We ran GGA-PBE on sphalerite ZnSe and found that its volume of the unit cell (8 atoms) is 193.9 Å³. When GdLi (Pm-3m) is calculated with MACE-MPA-0 (machine-learned potential), the unit cell volume is 52.28 Å³, the number of formula units Z is 1 and the volume per atom is 26.14 Å³. We ran r2SCAN meta-GGA on TlCl2 (thallium chloride) (#88) and found that its cell volume V is 764.9 Å³ and its number of formula units Z is 8. When TiTaRu2 intermetallic (#225) is calculated with GGA-PBEsol, the volume of the unit cell (16 atoms) is 236.9 Å³.